DFT results

crystal  symmetry  method  remark  total spin moment [μB per formula unit]
Ni2MoO6  P321  r2SCAN+U  -  2.00
Ti4FeSi  P4/mcc  r2SCAN  -  0.00
YNbF6  Imm2  r2SCAN  -  0.00
Na3Sm2Er3Cl18  P-6  r2SCAN+rVV10  4f moments left out  0.00
NaTlRhMo2O3(PO4)3  P1  r2SCAN+U  -  0.00
TiCoAs  Pnma  r2SCAN  -  0.00
TaVOs  I4mm  r2SCAN  -  0.00
RbFeBr2F  I4/mmm  r2SCAN  -  0.00
Y2CTe  P6_3/mmc  r2SCAN+rVV10  -  0.00
ThTeSe  R-3m  r2SCAN+rVV10  -  0.00
LaVS4  P1  r2SCAN+rVV10  -  0.00
L12 CrCo3  -  PBE  -  0.85
CeIr2B2C  I4/mmm  r2SCAN  -  0.00
Mn3Ge  P6_3/mmc  PBEsol  -  4.40
Zr6In4C3H2  P-3m1  r2SCAN  -  0.00
Sr2PdZn  Amm2  r2SCAN  -  0.00
germanium monosulfide  Cmcm  r2SCAN+D4  -  0.00
CaNiO2  R-3m  r2SCAN+U  -  0.00
Li3DyPd8Sn4  P4/mmm  r2SCAN  4f moments left out  0.00
potassium perruthenate  I4_1/a  PBE  other calculations of this phase find no net moment  0.95
GdCoO3  Pnma  r2SCAN  -  7.0
Mg2ScTaO6  R-3  r2SCAN+rVV10  -  0.00
CaZn2CoTe4  Pmn21  r2SCAN  -  0.00
CsLi2TaS4  Ama2  r2SCAN+rVV10  -  0.00
Ag2MnSnS4  Pmn2_1  r2SCAN  -  0.00
KLi2NiO2  I4/mmm  HISS  another spin order may be lower  1.00
PaHfTc2  Fm-3m  r2SCAN  -  0.00
SrYAlTiO6  P2_1  r2SCAN  -  0.00
Ni2Se2BrCl  Pmm2  r2SCAN+rVV10  -  0.00
Ba2PbTeO6  R-3  r2SCAN+rVV10  -  0.00
MoOs2Zn  Fm-3m  r2SCAN  -  0.00
Sc7Pd3H8  P4/mmm  r2SCAN  -  0.00